Calculated properties

1. NaCuIn2Te4 [I-4]: r2SCAN+rVV10 shifted to the HSE06 gap calculated optical absorption onset relative to E_g 0.05 eV, direct absorption onset at α = 10 μm⁻¹ 2.14 eV, direct optical absorption coefficient α at λ = 589 nm 9.2 per μm, photovoltaic efficiency limit of a 0.5 μm film from direct optical transitions 31.6 %